rhombohedral InMo3Tc3Se8 in R3, #146 / HSE06, on the structure from r2SCAN+rVV10, of the electrons alone, at long wavelengths / birefringence in HSE06: 0.127 / refractive index in HSE06: 3.884
monoclinic TiWMoO8 in P2_1, #4 / HSE06, on the structure from r2SCAN+rVV10, of the electrons alone, at long wavelengths / birefringence in HSE06: 0.168 / refractive index in HSE06: 2.330